zirconium cobalt in Pnma by r2SCAN meta-GGA => total spin moment 0.00 μB per formula unit
Ti6Pt2CN in R-3 by r2SCAN meta-GGA => magnetic moment 0.00 μB/formula unit
Mn-Ni-Be compound Mn2NiBe in P4mm by r²SCAN+rVV10 => total spin moment per formula unit 0.00 μB
Eu-Th-Al compound Eu3ThAl8 in R3m by r2SCAN meta-GGA => total magnetic moment 7.41 μB per formula unit
NiFeN (nickel iron nitride) in P4/mmm by r2SCAN meta-GGA => net magnetic moment 2.9 μB/formula unit
ScHf4Ti2C (scandium hafnium titanium carbide) in P-3m1 by r2SCAN meta-GGA => magnetic moment per formula unit 0.00 μB
chromia in R-3c by vdW-DF2 (remark: in its own antiferromagnetic order) => net magnetic moment 0.00 μB/formula unit
Rb2NaCr3F12 (rubidium sodium chromium fluoride) in R-3m by r2SCAN meta-GGA (remark: another spin order may be lower) => total magnetic moment 9.0 μB per formula unit
Ru-Co-Rh compound Ru3Co4Rh in Pmm2 by BEEF-vdW (remark: another spin order may be lower) => magnetic moment 5.84 μB per formula unit
GdCuO2 (gadolinium copper oxide) in P63/mmc by HSE06 hybrid DFT (remark: other calculations of this phase find no net moment) => magnetic moment 7.0 μB per formula unit
CaMn(PO4)2 in C2/m by r²SCAN+U => total spin moment 0.00 μB/formula unit
Ti-Cr-Al-Ga compound TiCrAl4Ga2 in P4/mmm by r2SCAN meta-GGA (remark: another spin order may be lower) => magnetic moment 2.07 μB/formula unit